Compound & Space group & Method & Energy above hull [meV/atom] & Cohesive energy [eV/atom] & States at Fermi level [per eV per atom] & Unenhanced Sommerfeld coefficient [mJ/(mol K²)] & Density [g/cm³] \\
\hline
Al$_3$MnSc$_3$Ge$_2$ & #189 & r2SCAN & 0.0 & 4.43 & 0.48 & 10.17 & 4.41 \\